Calculated properties

Hf2CuAs (P21/m) | r²SCAN | optical absorption per unit volume of a small spherical particle in water between 400 and 700 nm: 13 μm²/μm³ | optical absorption per unit volume of a small spherical particle in water between 700 and 1350 nm: 7.9 μm²/μm³
NbAl (P4/mmm, tetragonal) | r²SCAN | optical absorption per unit volume of a small spherical particle in water between 400 and 700 nm: 16 μm²/μm³ | optical absorption per unit volume of a small spherical particle in water between 700 and 1350 nm: 5.1 μm²/μm³